Calculated properties

## Ag2PF6 [C2/c, No. 15]
r2SCAN results
convex hull distance ΔE_hull: 38 meV atom⁻¹
cohesive energy: 3.74 eV atom⁻¹
electronic DOS g(E_F): 0.012 per eV per atom
Sommerfeld constant without mass enhancement: 0.27 mJ/(mol K²)
density: 4.93 g/cm3

## Cr3N2 [R-3m, No. 166], uniaxially strained by -0.8% along [1-100]
PBEsol+DMFT results
Sommerfeld parameter γ: 13.095 mJ/(mol K²)